- HfFeGa5 in P4/mmm: DFT (r2SCAN) mean atomic volume 16.0 Å3/atom
- Nb3V3B4 in Amm2: DFT (r2SCAN) unscreened Drude plasma energy 4.08 eV, minimum unscreened plasma energy over polarizations 3.75 eV, lowest plasmon energy ħω_pl 22.54 eV, fraction of incident sunlight absorbed by an opaque specimen 42 %, daylight transmission at 10 nm thickness 20 %, hyperbolic bandwidth 0.00 eV
- K3Zn(NO3)Cl4 in Pnma: DFT (r2SCAN) averaged K self-IFC 29 N/m, averaged Zn self-IFC 135 N/m, averaged N self-IFC 945 N/m, averaged Cl self-IFC 59 N/m, averaged O self-IFC 375 N/m
- WN(0001) on a Sr3SiO(010) substrate: r2SCAN+rVV10 (remark: this method failed a lab check: work of separation) interface separation energy 3.33 J/m²
- Sr2Pd4ZnP3 in P-4m2, copper on the palladium site (CuPd) (site 1 of 3), site fraction 1/16: hybrid DFT (HSE06) D(E) averaged from about 0.4 eV below to about 0.4 eV above EF 0.344 states/eV per atom
- YCo6Sn6 in Immm: DFT (r2SCAN) Y 4d partial density of states at the Fermi level per eV per Y atom 0.42, Co 3d partial density of states at the Fermi level per eV per Co atom 0.80, Sn 5s partial density of states at the Fermi level per eV per Sn atom 0.037, Sn 5p partial density of states at the Fermi level per eV per Sn atom 0.16
- Na2LaAtO6 in R-3: DFT (r2SCAN) mean atoms-in-molecules (AIM) charge on Na 0.89 e, mean atoms-in-molecules (AIM) charge on La 2.21 e, mean atoms-in-molecules (AIM) charge on At 3.35 e, mean atoms-in-molecules (AIM) charge on O -1.22 e
- MgRuIrO6 in P-31c: DFT (r2SCAN) square root of the per-axis mean-square displacement (MSD) of Mg at 298 K 0.067 Å, square root of the per-axis mean-square displacement (MSD) of Ru at 298 K 0.049 Å, square root of the per-axis mean-square displacement (MSD) of Ir at 298 K 0.047 Å, square root of the per-axis mean-square displacement (MSD) of O at 298 K 0.068 Å
- Ni5Sb4Se in P63/mmc: DFT (r2SCAN) total magnetic moment per atom 0.00 μB per atom
- BaV2SiO8 in P-3: DFT (r2SCAN) ratio of bulk to shear moduli (K/G) 0.99, longitudinal sound velocity 4.96 km/s, transverse sound velocity 3.26 km/s, average speed of sound 3.57 km/s, Debye temp. 443 K, minimum lattice thermal conductivity 1.1 W/m-K
- Sr2CaO3 in P-3m1: DFT (r2SCAN) (∂Eg/∂T)_V at 300 K -0.36 meV/K, explicit (electron-phonon) part of the zero-point shift of Eg -366 meV, explicit electron-phonon contribution to the Eg shift at 300 K (zero-point plus thermal) -406 meV
- BaPd2Ge in Pmmn: DFT (r2SCAN) real part of the relative permittivity at 633 nm -2.0, Im(ε) at 633 nm 12